Calculated properties

[Eliashberg theory (on r2SCAN's linear response, with PBEsol's spin-orbit correction)] SbTe2Se6 (space group C2/m): London magnetic penetration depth of the defect-free crystal (r2SCAN plus any SOC correction) = 151 nm, ξ_clean (r²SCAN, incl. spin-orbit coupling correction, if any) = 58 nm, λ⟨ω²⟩ (r2SCAN, with any SOC correction) = 68 meV², α²F-weighted log-average phonon energy from r2SCAN, including any correction for SOC = 7.0 meV